Calculated properties

Q: What does hybrid DFT (HSE06) give for FeB (space group #63) (remark: doubtful)?
A: The lowest optical phonon at the zone centre (negative if imaginary) is 201.0 cm⁻¹.

Q: What does HSE06 + SOC give for Sr₃InP₃ (space group #62)?
A: The undoped conductivity over relaxation time (a, 900 K) is 0.00050 ×10¹⁸ per Ω m s, the undoped conductivity over relaxation time (b, 900 K) is 0.0024 ×10¹⁸ per Ω m s and the undoped conductivity over relaxation time (c, 900 K) is 0.00027 ×10¹⁸ per Ω m s.